monoclinic Gd4PdO7 (space group C2/m)
functional: r²SCAN
unit cell volume: 330.0 Å³
number of formula units Z: 2

tetragonal Ga2GeSe (space group I-42d)
functional: GGA-PBEsol
unit cell volume: 377.8 Å³
number of formula units Z: 4

YO2 (space group P-1)
functional: optB88-vdW
unit cell volume: 121.4 Å³
number of formula units Z: 3

PbSi7C8 (space group R3m)
functional: GGA-PBEsol
unit cell volume (hexagonal axes, 48 atoms): 537.4 Å³
volume per atom: 11.20 Å³

3R-MoS2 (space group R3m)
functional: PBE+D3(BJ)
unit cell volume (hexagonal axes, 9 atoms): 154.5 Å³

rhombohedral KScTe2 (space group R-3m)
functional: r2SCAN+rVV10
unit cell volume (hexagonal axes, Z = 3): 383.4 Å³

monoclinic Co2Sc2Se5 (space group Cm)
functional: r2SCAN+rVV10
unit cell volume: 2427 Å³
number of formula units Z: 12
volume per atom: 22.47 Å³

orthorhombic CaPa2MoO8 (space group Cmmm)
functional: r²SCAN
unit cell volume: 342.5 Å³
number of formula units Z: 2

orthorhombic LaSnGe (space group Cmcm)
functional: r²SCAN
unit cell volume (Z = 4): 330.5 Å³

monoclinic CoAl(BO3)2 (space group P2/c)
functional: r2SCAN+U
unit cell volume: 157.6 Å³
number of atoms in the cell: 20

cubic BaPbTi2O6 (space group Fm-3m)
functional: PET-MAD-S 1.6 (machine-learned potential)
unit cell volume (40 atoms): 497.0 Å³

hexagonal Ag4Bi3Sb (space group P-6m2)
functional: GGA-PBE
unit cell volume: 211.4 Å³
number of atoms in the cell: 8

K2FeRuS6 (space group R3m)
functional: PET-OMat-S (machine-learned potential)
unit cell volume (hexagonal axes): 706.4 Å³
number of atoms in the cell: 30

tetragonal ordered Mg0.2Cd0.8O (space group I-4)
functional: r2SCANh
unit cell volume (20 atoms): 303.0 Å³
volume per atom: 15.15 Å³

hexagonal Ti2AlB6 (space group P6/mmm)
functional: r²SCAN
unit cell volume (Z = 1): 75.87 Å³

rhombohedral Mg2Al3GaO8 (space group R-3m)
functional: SG4
unit cell volume (hexagonal axes): 408.0 Å³
number of formula units Z: 3

tetragonal Li3PS4 (space group I-42m)
functional: HSE06+D3
unit cell volume: 291.5 Å³
number of atoms in the cell: 16
volume per atom: 18.22 Å³

tetragonal Ca4AgZn (space group P4/mmm)
functional: GGA-PBEsol
unit cell volume (Z = 1): 175.4 Å³

orthorhombic MnNbO4 (space group Cmmm)
functional: MACE-MPA-0 (machine-learned potential)
remark: not the ground state
unit cell volume: 142.8 Å³
number of atoms in the cell: 12

FeSi-type PtAl
functional: B3LYP
unit cell volume (8 atoms): 119.8 Å³

tetragonal Co2GeS4 (space group I-4)
functional: r²SCAN
unit cell volume (Z = 2): 277.1 Å³

Cr2SiO4 (space group Fddd)
functional: r2SCAN+U
unit cell volume (Z = 8): 615.4 Å³
volume per atom: 10.99 Å³

trigonal CaZnO2 (space group P3m1)
functional: LDA
unit cell volume (Z = 1): 55.78 Å³
volume per atom: 13.94 Å³

YNiAl2 (space group Cmcm)
functional: rev-vdW-DF2
unit cell volume: 282.6 Å³
number of atoms in the cell: 16